Calculated properties

Calculations on an Ag2MgSiS4(001) slab in I-42m with r2SCAN+rVV10 (remark: may be polar) yield a surface energy per unit area of 1.3 J/m^2.
Calculations on a Fe-on-Bi substitution (Fe_Bi) in Bi12SnO20 in I23 with the study of a defect (r2SCAN, against HSE06's band edges) yield a mid-gap defect formation energy in the most favourable chemical-potential limit of 1.33 eV.
With r²SCAN, we obtain for C15 CeOs2 an enthalpy of formation of -0.2 eV/atom.
With r²SCAN, we obtain for Th2N2Te in I4/mmm a phonon free energy F_ph(50 K) of 46 meV/atom, a phonon free energy F_ph(100 K) of 42 meV/atom, a phonon free energy F_ph(200 K) of 23 meV/atom, a phonon free energy F_ph(298 K) of -4 meV/atom, a phonon free energy F_ph(600 K) of -127 meV/atom and a phonon free energy F_ph(1000 K) of -348 meV/atom.
With r²SCAN, we obtain for Ti8Rh in I4/mmm a N(E) within ~0.2 eV of E_F of 1.682 states/eV per atom.
With r2SCAN+rVV10 with HSE06 band edges, we obtain for In vacancy in Cs2RbInP2 in Ibam (in the growth that favours it most) a ΔE_f(q = +3) with the Fermi energy at the VBM of 0.54 eV, a ΔE_f(q = +2) with the Fermi energy at the VBM of 0.66 eV, a ΔE_f(q = +1) with the Fermi energy at the VBM of 1.21 eV, a ΔE_f(q = -1) with the Fermi energy at the VBM of 3.91 eV, a ΔE_f(q = -2) with the Fermi energy at the VBM of 4.88 eV and a ΔE_f(q = -3) with the Fermi energy at the VBM of 6.30 eV.
With r2SCAN+rVV10 with HSE06 band edges, we obtain for BAs(110) [F-43m] on top of PbTiO3(100) [P4mm] a valence-band edge of BAs above that of PbTiO3 of 1.69 eV and a conduction-band edge of BAs above that of PbTiO3 of 0.585 eV.
Calculations on free holes in Sr2NI in R-3m with r2SCAN + SOC (remark: The holes are so heavy that they may hop rather than move in bands, which the calculation assumes) yield a Seebeck coefficient S at T = 600 K and doping concentration 1e+18 cm⁻³ of 906 μV/K, a Seebeck coefficient S at T = 600 K and doping concentration 1e+19 cm⁻³ of 708 μV/K, a Seebeck coefficient S at T = 600 K and doping concentration 1e+20 cm⁻³ of 509 μV/K and a Seebeck coefficient S at T = 600 K and doping concentration 1e+21 cm⁻³ of 311 μV/K.
With vdW-DF-C09, we obtain for Sc4Zn6SiGe in Fmm2 (remark: doubtful: the cell and its end members may not have kept one structure) an E_mix (ref. Sc2Zn3Si and Sc2Zn3Ge, both Fmmm) of -0.003 meV/atom.
With r2SCAN+U+rVV10, we obtain for the (0001) face of molysite (FeCl3) in R-3 (outermost layer 3 Cl, subsurface 2 Fe, from the bulk band edges) a valence band maximum below the vacuum level of 8.0 eV.
With AM05, we obtain for TaAu in P4/nmm (remark: doubtful: it includes the strain energy of another functional's geometry) an enthalpy of formation of -0.1 eV/atom.
With GGA-PBEsol, we obtain for Sr2NiAu in P63/mmc (remark: without LO-TO splitting) a maximum zone-center phonon frequency (no LO-TO splitting) of 197 cm⁻¹.
Calculations on a B2 ScPd(221) slab with r²SCAN yield a work function Φ of 3.4 eV.
Calculations on Mg3RhZn in Pmmn with r²SCAN yield a bulk modulus B of 66 GPa.
Calculations on RbI2 in I4/mmm with r2SCAN+rVV10 yield a centroid of the Rb-projected phonon DOS of 62 cm⁻¹ and a centroid of the I-projected phonon DOS of 62 cm⁻¹.
With r²SCAN, we obtain for Cu4AgZn8 in I4/mmm a Cu-3d N(E_F) per eV per Cu atom of 0.051, an Ag-4d N(E_F) per eV per Ag atom of 0.027 and a Zn-3d N(E_F) per eV per Zn atom of 0.004.
Calculations on I-42d CuAlSe2(101) on I-42d CuInS2(101) with r2SCAN+rVV10 with HSE06 band edges (remark: not checked against measurements) yield a valence-band edge of CuAlSe2 above that of CuInS2 of -0.05 eV and a conduction-band edge of CuAlSe2 above that of CuInS2 of 1.07 eV.
With r²SCAN, we obtain for LuIn3 in Pm-3m a real part of the dielectric function at 633 nm of -18 and an imaginary part of the relative permittivity at 633 nm of 32.
With r²SCAN, we obtain for SrIr2Zn3 in Cmcm an interband part of Im ε(ω) at a photon energy of 3 eV of 7.3 and an interband part of Im ε(ω) at a photon energy of 5 eV of 7.0.
Calculations on Nb4CoSi in P4/mcc with r²SCAN yield a superconducting transition temperature for μ* = 0.10 of 8.2 K and a superconducting transition temperature for μ* = 0.16 of 4.5 K.
With r2SCAN+rVV10, we obtain for Cs2TlTa6Cl18 in R-3 a number of 5p electrons per cesium atom in filled states of 6.0, an occupied Cs 5p band center relative to the valence band maximum of -8.43 eV, a number of 6s electrons per thallium atom in filled states of 2.0, an occupied Tl 6s band center relative to the valence band maximum of -3.95 eV, a number of 6p electrons per thallium atom in filled states of 0.7 and a number of 5d electrons per tantalum atom in filled states of 3.5.
Calculations on free holes in Mg3Ta2O8 in C2/c with HSE06 + SOC yield a peak thermoelectric power factor per relaxation time at 300 K of 12 ×10¹⁰ W/(m K² s), a peak thermoelectric power factor per relaxation time at 600 K of 19 ×10¹⁰ W/(m K² s) and a peak thermoelectric power factor per relaxation time at 900 K of 20 ×10¹⁰ W/(m K² s).
Calculations on BaGa2Al4 in Cmmm with r²SCAN yield a Bader partial charge averaged over Ba sites of 1.19 e, a Bader partial charge averaged over Ga sites of -1.33 e and a Bader partial charge averaged over Al sites of 0.37 e.
With r2SCAN+rVV10, we obtain for Ba2CeGaS5 in Cmc2_1 a number of 5p electrons per barium atom in filled states of 6.0, an occupied Ba 5p band center relative to the valence band maximum of -13.35 eV, a number of 5d electrons per cerium atom in filled states of 1.8, a number of 4f electrons per cerium atom in filled states of 1.2, an occupied Ce 4f band center relative to the valence band maximum of -0.34 eV and a number of 4s electrons per gallium atom in filled states of 1.0.
Calculations on CaCuAl in P-62m with PET-MAD-S 1.6 (machine-learned potential) (remark: without LO-TO splitting) yield a maximum zone-center phonon frequency (no LO-TO splitting) of 287 cm⁻¹.
Calculations on rock-salt InP in Fm-3m with r²SCAN yield an a-axis lattice constant of 5.497 Å, a theoretical density of 5.829 g/cm^3, an avg. NN distance r_NN of 2.749 Å and an average bond length from P to its 6 closest atoms of 2.749 Å. Experimentally, InP (F-43m) has a density of 4.81 g/cm³.
With r2SCAN + SOC, we obtain for LiLaSiO4 in P21/c a valence-band spin splitting Δ_v of 0.00 meV, a coefficient α of the SOC-induced valence-band spin splitting of 0.00 eV Å, a conduction band spin-splitting energy of 0.00 meV and a linear spin-splitting coefficient of the conduction band of 0.00 eV Å.
Calculations on Ni2Pd5Pt2 in C2/m with r²SCAN yield a magnetic moment per atom of 0.5 μB/atom.
Calculations on LuGaO3 in Imma with r²SCAN yield a theoretical density of 8.915 g/cm^3, an avg. NN distance r_NN of 2.010 Å, an a-axis lattice constant of 5.321 Å, a b lattice parameter of 7.736 Å, a c-axis length of 5.298 Å and an average nearest-neighbor distance at the 5-coordinate Lu site of 2.249 Å. In the lab, LuGaO3 (phase not stated) shows a density of 8.8 g/cm³.
Calculations on Cr3MnSe8 in R-3m with LDA yield a magnetic moment per atom of 0.8 μB/atom.
With r²SCAN, we obtain for Ti3Mo2Co in P4/mmm an on-site magnetic moment m_Mo of -0.04 μB and an on-site magnetic moment m_Co of 1.27 μB.
Calculations on Ba2InWO6 in I4/mmm with r2SCAN+U yield a bulk modulus B of 158 GPa.